crystal & symmetry & case & functional & remark & result \\
\hline
FeIn$_2$PuO$_8$ & Cmmm & at 300 K & r2SCAN+U & - & lattice thermal conductivity 6.4 W/(m K); k$_L$ (no isotope scattering) 6.4 W/(m K); lattice thermal conductivity at a crystallite size of 100 nm 4.4 W/(m K); phononic thermal diffusivity 2.5 mm²/s; isochoric volumetric heat capacity 2.61 MJ/(m³ K); heat-capacity-weighted relative anharmonic linewidth (% of phonon frequency) 5.4 \\
LaMgSnH & P4/nmm & - & HSE06 with spin-orbit coupling & - & energy distance of the closest Weyl or Dirac node from E$_F$ (HSE06) 0.01 eV; k-space distance between the Weyl points nearest E$_F$ (HSE06) 0.00 Å⁻¹; minimum bandgap over a sphere centred on the nearest Weyl or Dirac node, calculated with HSE06 0.028 eV; log10 of the conduction electron concentration in cm⁻³ at 300 K (HSE06) 19.9 \\
Ca$_2$V$_3$O$_8$ & P6$_3$ & - & r2SCAN+U & - & magnetic moment 0.00 Bohr magnetons per atom \\
2D heterostructure PtSeS/WS$_2$ & - & - & HSE06 with r2SCAN's spin-orbit shift & - & theoretical band gap E$_g$ of WS$_2$ 2.04 eV; theoretical band gap E$_g$ of PtSeS 2.11 eV \\
KNaAgSbS4 & I-4 & - & r2SCAN+rVV10 & - & compression modulus 30 GPa \\
PtPd$_2$Te$_6$ & R$\bar{3}$ & (10$\bar{1}$1) surface, 11.3 Å film & optPBE-vdW & doubtful: it includes the strain energy of another functional's geometry & surface energy 0.66 J/m² \\
Hg$_3$As$_2$I$_2$ & C2/m & at 3 GPa & HSE06+D3(BJ) & - & theoretical minimum vertical band gap 0.242 eV \\
Cu$_3$In$_3$SiSe$_8$ & P$\bar{4}$ & (1 1 0) surface, terminated by Cu$_2$In$_2$Se$_4$ over 2 Se and, on the other side, terminated by 2 Se over CuInSi & r2SCAN+rVV10 & - & mean surface excess energy per unit area 0.56 J/m²; tensile surface stress averaged over both faces and all in-plane directions 0.4 N/m \\
Ca$_{10}$V$_6$O$_{25}$ & P$\bar{6}$ & - & r²SCAN & - & formation energy -3.09 eV atom⁻¹ \\
Ba2YCu2Si2 & R-3m & - & rev-vdW-DF2 & - & barrier height for layer gliding 0.37 meV/Å^2; sliding energy barrier (higher value if there are two interlayer gaps) 0.37 meV/Å^2 \\
SrAg$_2$GeSeS$_3$ & P1 & - & r²SCAN & - & average LO phonon energy 20 meV \\
ErBiCl$_6$ & C2 & - & HSE & 4f levels left out & theoretical smallest direct gap 5.09 eV \\
U$_2$Ni$_{21}$B$_6$ & Fm$\bar{3}$m & - & r²SCAN & - & U 6d projected DOS at the Fermi level (states/eV per U atom) 0.42; U 5f projected DOS at the Fermi level (states/eV per U atom) 2.33; Ni 3d projected DOS at the Fermi level (states/eV per Ni atom) 0.63; B 2p projected DOS at the Fermi level (states/eV per B atom) 0.30 \\
MnRuP & P2$_1$/c & - & r²SCAN & - & atomic volume 12.6 Å3/atom \\
PtSnSi & R-3m & - & PBEsol + spin-orbit coupling & - & ρ$_a$(300 K) 15 μΩ cm; c-axis resistivity at 300 K 37 μΩ cm \\
Fe$_2$(HPO$_3$)$_3$ (iron(III) phosphite) & P6$_3$/m & - & r2SCAN+U & - & E above hull 65 meV/atom; density 2.81 g/cm3 \\
Tl3CrF6 & P21/c & - & r2SCAN+U & - & E above hull 0.0 meV/atom; density 7.15 g/cm3; energy of formation including the spin-orbit interaction -2.365 eV atom⁻¹ \\
Rb2Ni(H2P2O7)2·2H2O & P-1 & - & HSE & - & theoretical energy band gap 6.25 eV \\
KBaHgSb & P-43m & - & DD-r2SCANH & - & theoretical minimum vertical band gap 1.508 eV \\
TaF$_5$ (tantalum pentafluoride) & Cc & - & r²SCAN & - & E$_g$ (r2SCAN, no SOC) 6.39 eV \\
Sr$_2$CeO$_4$ (distrontium cerate) & Pbam & (0 1 0) surface, 15.4 Å film & HISS+SOC & - & E$_{vac}$ − E$_{VBM}$ 5.49 eV \\
RbBaMnO4 & Pnma & - & r2SCAN+U & - & B/G 2.21; P-wave velocity V$_P$ 4.28 km/s; shear sound velocity 2.28 km/s; Debye velocity 2.54 km/s; Debye temperature 294 K; theoretical minimum κ$_L$ 0.74 W/(m K) \\
a-As$_{39}$Se$_{61}$ & - & - & r2SCAN+rVV10 & a learned potential made the glass & density 4.41 g/cm3 \\
Ba$_2$MgN$_6$C$_6$O$_6$ & R$\bar{3}$ & - & GGA-PBEsol & - & theoretical minimum vertical band gap 4.210 eV \\
Mg$_2$Al$_2$Se$_3$S$_2$ & P$\bar{3}$m1 & - & r2SCAN+rVV10 & - & G-modulus 23.6 GPa; E 59.5 GPa; Poisson's ratio ν 0.26; density 3.39 g/cm3; bulk modulus 38.1 GPa; universal anisotropy 1.6 \\
TiTa$_2$V$_2$B$_6$ & Cmmm & - & r²SCAN & - & average interband dielectric loss factor ε″ over the 800–2500 nm band 44 \\
YMnAl$_5$ & P4/mmm & - & r²SCAN & - & compression modulus 80 GPa \\
Ta$_5$W$_4$ & P$\bar{3}$m1 & - & r2SCAN+SOC & - & average DOS within approximately ±0.2 eV of the Fermi level 0.818 states/eV per atom \\
NaBiMgCl$_6$ & P$\bar{3}$1c & - & HSE & - & theoretical smallest direct gap 5.01 eV; theoretical E$_{gap}$ with SO coupling 3.92 eV; theoretical SOC-corrected minimum direct gap 3.97 eV \\
Mn$_3$(SeO$_3$)$_3$·H$_2$O & P$\bar{1}$ & - & r2SCAN+U & - & magnetic moment 0.00 Bohr magnetons per atom \\
RbNdBeF$_6$ & P2$_1$/m & - & r²SCAN & - & Be–F nearest-neighbor distance 1.54 angstrom; Nd–F nearest-neighbor distance 2.35 angstrom; Rb–F nearest-neighbor distance 2.86 angstrom \\
CuAl$_5$Se$_8$ & C2 & - & r²SCAN & - & Fröhlich polaron constant α of conduction electrons 0.491; electron-polaron binding energy E$_b$ 20 meV; conduction-band polaron mass 0.28 m_0; average LO phonon energy 40 meV \\